First-principles data

Compound & Symmetry & Theory & Remark & Result \\
\hline
RuAl$_3$ & P4/nmm & PET-OMat-S (machine-learned potential) & - & volume of the unit cell 116.2 Å³; number of formula units Z 2; volume per atom 14.53 Å³ \\
CaNi3Zn2 & P6/mmm & r2SCAN & - & unit-cell volume (Z = 3) 263.0 Å³ \\
Y2GaInN4 & R-3m & PET-OMat-S (machine-learned potential) & - & cell volume V (hexagonal axes) 313.0 Å³; number of formula units Z 3 \\
NaAl$_3$V$_2$O$_9$ & P$\bar{3}$ & r2SCAN & - & unit cell volume (30 atoms) 289.5 Å³ \\
PbSi3CGe3 & R3m & MACE-MPA-0 (machine-learned potential) & doubtful: it relaxed to a cell whose proportions differ from the given one's by over 8% & volume of the unit cell (hexagonal axes, 24 atoms) 485.9 Å³; volume per atom 20.25 Å³ \\
Al$_2$Cu$_3$ & R$\bar{3}$m & r2SCAN & - & cell volume V (hexagonal axes) 196.5 Å³; number of formula units Z 3 \\
Na$_3$In$_3$P$_2$ & Pmmm & PBEsol & - & cell volume (Z = 1) 241.4 Å³ \\
YCoAl$_4$ & Pmma & r2SCAN & - & cell volume (12 atoms) 202.1 Å³; volume per atom 16.84 Å³ \\
NbMo5IrPt & Pmm2 & r2SCAN & - & unit cell volume (8 atoms) 125.9 Å³ \\
GdVWO$_6$ & Pc & r2SCAN & - & unit-cell volume (18 atoms) 219.6 Å³ \\
Mg$_2$RuIn & P6$_3$/mmc & vdW-DF2 & - & volume of the unit cell 166.7 Å³; number of atoms in the cell 8; volume per atom 20.84 Å³ \\
Mg$_3$Cu$_2$Sn$_3$ & Amm2 & r2SCAN & - & unit-cell volume (Z = 2) 330.9 Å³; volume per atom 20.68 Å³ \\
CoZnOTe & P3m1 & PBEsol & - & cell volume V (Z = 1) 68.33 Å³; volume per atom 17.08 Å³ \\
SrCaZr2O6 & I-42m & rigid-ion Morse (force field) & - & cell volume 273.9 Å³; number of formula units Z 2; volume per atom 13.70 Å³ \\
pyrite-type TiO2 & Pa-3 & r2SCAN & - & unit cell volume 115.2 Å³; number of atoms in the cell 12; volume per atom 9.600 Å³ \\
La$_3$Au$_4$Al$_4$ & Immm & r2SCAN & - & volume of the unit cell (Z = 2) 479.4 Å³; volume per atom 21.79 Å³ \\
CaZn$_2$(PO$_4$)$_2$ & P$\bar{1}$ & r2SCAN & - & unit cell volume 328.9 Å³; number of formula units Z 2; volume per atom 12.65 Å³ \\
CeCuGe$_2$ & Cmcm & r2SCAN & - & unit cell volume (Z = 4) 312.3 Å³ \\
Zr$_6$MoRh & I4/mmm & r2SCAN & - & volume of the conventional unit cell 328.2 Å³; number of atoms in the cell 16 \\
CuAuInAlSe$_4$ & I$\bar{4}$ & HSE06+D3 & - & volume of the conventional unit cell 375.8 Å³; number of formula units Z 2; volume per atom 23.49 Å³ \\
NdB$_4$ & P4/mbm & r²SCANh & - & unit cell volume (20 atoms) 215.2 Å³ \\
Na$_2$V$_2$As$_2$O & I4/mmm & r2SCAN & - & cell volume V (14 atoms) 240.4 Å³; volume per atom 17.17 Å³ \\
IrO$_3$ & R$\bar{3}$c & PBEsol & - & unit cell volume (hexagonal axes, 24 atoms) 255.5 Å³ \\
spinel ZnAl$_2$Se$_4$ & - & MACE-MPA-0+D3(BJ) (machine-learned potential) & - & cell volume (56 atoms) 1167 Å³; volume per atom 20.84 Å³ \\